1. TiV2O7 in C2/c: r2SCAN+U+rVV10 cell volume per atom 10.2 Å^3/atom
2. CoTe in P63/mmc, no spin: DFT-r2SCAN cell volume per atom 17.2 Å^3/atom
3. Pt7Ni2 in P-31m, +1.6% biaxial strain in the (11-20) plane: DFT-PBEsol cell volume per atom 14.4 Å^3/atom
4. HfFeAuSi2 in I-4m2: DFT (LDA) cell volume per atom 14.5 Å^3/atom
5. Ca3Ce2ThP6 in C2/m: r2SCAN+rVV10 cell volume per atom 24.8 Å^3/atom
6. Fe8Al2Si in R-3m: DFT-r2SCAN cell volume per atom 11.8 Å^3/atom
7. Sc3O2F5 in Pnma: DFT-r2SCAN cell volume per atom 10.7 Å^3/atom
8. TiV2C3 in C2/m: DFT-r2SCAN cell volume per atom 9.3 Å^3/atom